Simulation summary

1. monoclinic La8RuIr2Pt in P2/m: r2SCAN La 5d contribution to N(EF) in states per eV per La atom 0.87, La 4f contribution to N(EF) in states per eV per La atom 0.080, Ru 4d contribution to N(EF) in states per eV per Ru atom 0.16, Ir 5d contribution to N(EF) in states per eV per Ir atom 0.11, Pt 5d contribution to N(EF) in states per eV per Pt atom 0.071
2. orthorhombic RuAl6 in Cmcm: r2SCAN Ru 4d contribution to N(EF) in states per eV per Ru atom 0.35, Al 3p contribution to N(EF) in states per eV per Al atom 0.18
3. orthorhombic BaPb in Cmcm: r2SCAN Ba 5d contribution to N(EF) in states per eV per Ba atom 0.27, Pb 6s contribution to N(EF) in states per eV per Pb atom 0.026, Pb 6p contribution to N(EF) in states per eV per Pb atom 0.20
4. Er7Ni2Te2 in Imm2: r2SCAN Er 5d contribution to N(EF) in states per eV per Er atom 0.82, Ni 3d contribution to N(EF) in states per eV per Ni atom 0.25, Te 5s contribution to N(EF) in states per eV per Te atom 0.010, Te 5p contribution to N(EF) in states per eV per Te atom 0.057
5. tetragonal MgZr2Ni2 in P4/mbm: r2SCAN Zr 4d contribution to N(EF) in states per eV per Zr atom 0.95, Ni 3d contribution to N(EF) in states per eV per Ni atom 0.30
6. PaHICl in R3m: r²SCAN+rVV10 Pa 6d contribution to N(EF) in states per eV per Pa atom 0.060, Pa 5f contribution to N(EF) in states per eV per Pa atom 0.15, H 1s contribution to N(EF) in states per eV per H atom 0.001, I 5p contribution to N(EF) in states per eV per I atom 0.003, Cl 3p contribution to N(EF) in states per eV per Cl atom 0.001
7. Sr2Pt3CuAl4 in P-4m2: r2SCAN Sr 4d contribution to N(EF) in states per eV per Sr atom 0.49, Pt 5d contribution to N(EF) in states per eV per Pt atom 0.25, Cu 3d contribution to N(EF) in states per eV per Cu atom 0.10, Al 3p contribution to N(EF) in states per eV per Al atom 0.54
8. BaCu2Zn in R3m: r2SCAN Ba 5d contribution to N(EF) in states per eV per Ba atom 1.05, Cu 3d contribution to N(EF) in states per eV per Cu atom 0.095, Zn 3d contribution to N(EF) in states per eV per Zn atom 0.010
9. rhombohedral Mg4Ag2Ga in R-3m: r2SCAN Ag 4d contribution to N(EF) in states per eV per Ag atom 0.026, Ga 4s contribution to N(EF) in states per eV per Ga atom 0.10, Ga 4p contribution to N(EF) in states per eV per Ga atom 0.47
10. NbSn3 in Imm2: r2SCAN Nb 4d contribution to N(EF) in states per eV per Nb atom 0.78, Sn 5s contribution to N(EF) in states per eV per Sn atom 0.026, Sn 5p contribution to N(EF) in states per eV per Sn atom 0.22
11. hexagonal V6BP2 in P-62m: r2SCAN V 3d contribution to N(EF) in states per eV per V atom 0.79, B 2p contribution to N(EF) in states per eV per B atom 0.064, P 3p contribution to N(EF) in states per eV per P atom 0.079
12. ScHfFeRu in P4mm: r2SCAN Sc 3d contribution to N(EF) in states per eV per Sc atom 0.43, Hf 5d contribution to N(EF) in states per eV per Hf atom 0.30, Fe 3d contribution to N(EF) in states per eV per Fe atom 1.70, Ru 4d contribution to N(EF) in states per eV per Ru atom 0.27
13. V2CrPd in P4/mmm: r2SCAN V 3d contribution to N(EF) in states per eV per V atom 1.32, Cr 3d contribution to N(EF) in states per eV per Cr atom 0.30, Pd 4d contribution to N(EF) in states per eV per Pd atom 0.37
14. Y8ZnP3Te4 in R-3m: r²SCAN+rVV10 Y 4d contribution to N(EF) in states per eV per Y atom 0.41, Zn 3d contribution to N(EF) in states per eV per Zn atom 0.006, P 3p contribution to N(EF) in states per eV per P atom 0.038, Te 5s contribution to N(EF) in states per eV per Te atom 0.003, Te 5p contribution to N(EF) in states per eV per Te atom 0.060
15. rhombohedral MgHf2Rh4Zn in R-3m: r2SCAN Hf 5d contribution to N(EF) in states per eV per Hf atom 0.28, Rh 4d contribution to N(EF) in states per eV per Rh atom 0.11, Zn 3d contribution to N(EF) in states per eV per Zn atom 0.004
16. tetragonal TaSb in P4/nmm: r²SCAN+rVV10 Ta 5d contribution to N(EF) in states per eV per Ta atom 0.38, Sb 5s contribution to N(EF) in states per eV per Sb atom 0.019, Sb 5p contribution to N(EF) in states per eV per Sb atom 0.072
17. tetragonal Y2GaSi2 in P4/mbm: r2SCAN Y 4d contribution to N(EF) in states per eV per Y atom 0.39, Ga 4s contribution to N(EF) in states per eV per Ga atom 0.21, Ga 4p contribution to N(EF) in states per eV per Ga atom 0.15, Si 3p contribution to N(EF) in states per eV per Si atom 0.18
18. monoclinic NbV3Ga2 in C2/m: r2SCAN Nb 4d contribution to N(EF) in states per eV per Nb atom 0.52, V 3d contribution to N(EF) in states per eV per V atom 0.81, Ga 4s contribution to N(EF) in states per eV per Ga atom 0.011, Ga 4p contribution to N(EF) in states per eV per Ga atom 0.098
19. orthorhombic Fe2RhIr3 in Cmcm: r2SCAN Fe 3d contribution to N(EF) in states per eV per Fe atom 0.58, Rh 4d contribution to N(EF) in states per eV per Rh atom 0.60, Ir 5d contribution to N(EF) in states per eV per Ir atom 0.43
20. Sc2Zn3Ga in Fmmm: r2SCAN Sc 3d contribution to N(EF) in states per eV per Sc atom 1.04, Zn 3d contribution to N(EF) in states per eV per Zn atom 0.016, Ga 4s contribution to N(EF) in states per eV per Ga atom 0.007, Ga 4p contribution to N(EF) in states per eV per Ga atom 0.33
21. monoclinic Bi2NiRhO8 in P2/m: r²SCAN+U Bi 6s contribution to N(EF) in states per eV per Bi atom 0.003, Bi 6p contribution to N(EF) in states per eV per Bi atom 0.010, Ni 3d contribution to N(EF) in states per eV per Ni atom 0.027, Rh 4d contribution to N(EF) in states per eV per Rh atom 0.99, O 2p contribution to N(EF) in states per eV per O atom 0.10
22. tetragonal CrCo4Al5 in P4/mmm: r2SCAN Cr 3d contribution to N(EF) in states per eV per Cr atom 0.43, Co 3d contribution to N(EF) in states per eV per Co atom 0.32, Al 3p contribution to N(EF) in states per eV per Al atom 0.11
23. La2Cu3Al5 in Ibam: r2SCAN La 5d contribution to N(EF) in states per eV per La atom 0.90, La 4f contribution to N(EF) in states per eV per La atom 0.066, Cu 3d contribution to N(EF) in states per eV per Cu atom 0.11, Al 3p contribution to N(EF) in states per eV per Al atom 0.33
24. tetragonal Y2Ag3AuAl4 in P-4m2: r2SCAN Y 4d contribution to N(EF) in states per eV per Y atom 0.95, Ag 4d contribution to N(EF) in states per eV per Ag atom 0.071, Au 5d contribution to N(EF) in states per eV per Au atom 0.12, Al 3p contribution to N(EF) in states per eV per Al atom 0.43
25. orthorhombic TiPd3Sn in Cmcm: r2SCAN Ti 3d contribution to N(EF) in states per eV per Ti atom 0.92, Pd 4d contribution to N(EF) in states per eV per Pd atom 0.16, Sn 5s contribution to N(EF) in states per eV per Sn atom 0.020, Sn 5p contribution to N(EF) in states per eV per Sn atom 0.29
26. hexagonal CuZn5 in P-62m: r2SCAN Cu 3d contribution to N(EF) in states per eV per Cu atom 0.047, Zn 3d contribution to N(EF) in states per eV per Zn atom 0.004
27. hexagonal Gd2Be2GeSi in P-6m2: r2SCAN Gd 5d contribution to N(EF) in states per eV per Gd atom 0.72, Gd 4f contribution to N(EF) in states per eV per Gd atom 0.016, Ge 4s contribution to N(EF) in states per eV per Ge atom 0.004, Ge 4p contribution to N(EF) in states per eV per Ge atom 0.074, Si 3p contribution to N(EF) in states per eV per Si atom 0.079
28. orthorhombic Sr3Ni2Ge3 in Cmcm: r2SCAN Sr 4d contribution to N(EF) in states per eV per Sr atom 0.57, Ni 3d contribution to N(EF) in states per eV per Ni atom 0.70, Ge 4s contribution to N(EF) in states per eV per Ge atom 0.032, Ge 4p contribution to N(EF) in states per eV per Ge atom 0.69
29. monoclinic Ba8GeN2 in C2/m: r²SCAN+rVV10 Ba 5d contribution to N(EF) in states per eV per Ba atom 0.33, Ge 4s contribution to N(EF) in states per eV per Ge atom 0.012, Ge 4p contribution to N(EF) in states per eV per Ge atom 0.33, N 2p contribution to N(EF) in states per eV per N atom 0.070
30. trigonal Ti4CSb2N in P-3m1: r2SCAN Ti 3d contribution to N(EF) in states per eV per Ti atom 0.73, C 2p contribution to N(EF) in states per eV per C atom 0.075, Sb 5s contribution to N(EF) in states per eV per Sb atom 0.019, Sb 5p contribution to N(EF) in states per eV per Sb atom 0.35, N 2p contribution to N(EF) in states per eV per N atom 0.058
31. tetragonal BaNi6P2 in P4/mmm: r2SCAN Ba 5d contribution to N(EF) in states per eV per Ba atom 0.26, Ni 3d contribution to N(EF) in states per eV per Ni atom 1.09, P 3p contribution to N(EF) in states per eV per P atom 0.36
32. tetragonal Ta5Ga2Al in I4/mcm: r2SCAN Ta 5d contribution to N(EF) in states per eV per Ta atom 0.68, Ga 4s contribution to N(EF) in states per eV per Ga atom 0.019, Ga 4p contribution to N(EF) in states per eV per Ga atom 0.11, Al 3p contribution to N(EF) in states per eV per Al atom 0.12